monoclinic Bi3TcO7 (P2_1, no. 4) / HSE06 / calculated energy gap: 0.00 eV
cubic LiIn3F6 (Fm-3m, no. 225) / HSE06 / calculated energy gap: 3.67 eV
triclinic C7H6Cl2N2S (P-1, no. 2) / HSE06 / calculated energy gap: 4.17 eV
tetragonal VN (I4/mmm, no. 139) / r²SCANh / calculated energy gap: 0.87 eV [lab value: VN (NaCl type, Fm-3m): band gap 0 eV (a metal, no gap)]
tetragonal Mn2GeSn (P4/mmm, no. 123), on the lattice of Mn2GeAl / HSE06 / calculated energy gap: 0.00 eV
tetragonal YRh2B2C (I4/mmm, no. 139) / HSE06 / calculated energy gap: 0.00 eV
trigonal Ni5Co2SiGe3 (P3m1, no. 156), +5.4% shear strain between [1-100] and [11-20] / r2SCAN / calculated energy gap: 0.00 eV
tetragonal LaPdPtSi (P4/nmm, no. 129) / r2SCAN / calculated energy gap: 0.00 eV
In2GaBP4 (Aem2) / mTASK / calculated energy gap: 1.23 eV
SbS24I3 (R3m) / r²SCAN+rVV10 / calculated energy gap: 2.47 eV [lab value: band gap 2.52 eV]
BaLaO (P4/nmm) / HSE12s / calculated energy gap: 0.00 eV
monoclinic Cu2HfS3 (C2/m, no. 12) / rev-vdW-DF2 / calculated energy gap: 0.76 eV